Computed values

Mg2V2CrO8 (Cmce) by r²SCAN → theoretical lowest unoccupied minus highest occupied band energy on the Brillouin-zone sampling grid (can exceed the band gap, 0 if smaller than 0.1 eV) 0.17 eV